At the r2SCAN level, LaPdSb₂ (P4/nmm, #129) shows a resistivity at 300 K (a) of 70 μΩ cm and a resistivity at 300 K (c) of 410 μΩ cm.
At the r2SCAN level, sodium lutetium sulfide (R3̄m, #166) shows a shear modulus of 36.6 GPa, a Young's modulus of 89.0 GPa, a Poisson ratio of 0.22, a density of 5.04 g/cm³, a hydrostatic bulk modulus of 51.2 GPa and a universal anisotropy index of 0.39.
At the r2SCAN level, 6H-Ba₃DyRu₂O₉ shows a rms displacement along one axis at 298 K (Ba) of 0.092 Å, a rms displacement along one axis at 298 K (Dy) of 0.061 Å, a rms displacement along one axis at 298 K (Ru) of 0.058 Å and a rms displacement along one axis at 298 K (O) of 0.097 Å.
At the r2SCAN+U level, Ba₂CeWO₆ (P1̄, #2) shows an energy of formation of -3.1 eV/atom.
According to r2SCAN, potassium difluorophosphate (Pnma, #62) has a mean electron mass of 0.58 m_e.
According to r2SCAN, Ca₂Hf₃S₈ (C2/m, #12) has a mean Bader charge (Ca) of 1.56 e, a mean Bader charge (Hf) of 2.27 e and a mean Bader charge (S) of -1.24 e.
According to r2SCAN, La₃Y₃Hg₃Mg₂Al (Imm2, #44) has an energy of formation of -0.4 eV/atom.
At the r2SCAN level, CsNdP4O12 (P21) shows a strongest infrared line of 936 cm-1, a strongest infrared line's intensity of 1596 km/mol, a total infrared intensity of 12737 km/mol and a highest polar longitudinal frequency of 1350 cm-1.